DFT results

r2SCAN meta-GGA gives NdO₁₄Sc₃Zr₄ (R-3m, no. 166) a unit cell volume (hexagonal axes, Z = 3) of 829.6 Å³.
PBEsol+D3 gives cuprite-type Ag₂O a volume of the conventional unit cell (6 atoms) of 104.9 Å³ and a volume per atom of 17.49 Å³.